Pd2CaGe2 [I4/mmm] / r2SCAN meta-GGA / SC transition temperature (mu star = 0.10) 2.5 K / SC transition temperature (mu star = 0.16) 1.0 K
TiV3Ga2C2 [P3m1] / r2SCAN meta-GGA / SC transition temperature (mu star = 0.10) 0.00 K / SC transition temperature (mu star = 0.16) 0.00 K